DFT results

Q: What does PBEsol, with the gap widened to HSE06's give for α-LiAlO2 (R-3m)?
A: The electronic part of the relative permittivity after widening the bandgap to that of HSE06 is 2.8 and the total (electronic + ionic) dielectric constant with the gap shifted to that of HSE06 is 10.9.